Simulation summary

formula	symmetry	functional	result
KBa2Ta3O10	P4/mmm	r²SCAN + SOC	valence-band spin splitting Δ<sub>v</sub> 0.00 meV; valence-band linear Rashba/Dresselhaus spin-splitting coefficient 0.00 eV Å; CB spin splitting 0.00 meV; spin-splitting coefficient α<sub>CB</sub> 0.00 eV Å
TiTaNbC3	P-3m1	GGA-PBEsol	incompressibility 308 GPa
NaAg<sub>2</sub>TlCl<sub>6</sub>	No. 146	LDA	CBM effective mass 0.41 m_e
spinel CaY<sub>2</sub>S<sub>4</sub>	-	r²SCAN+U, scaled to measurement	E<sub>em</sub>(Mn²⁺) from r²SCAN+U 2.57 eV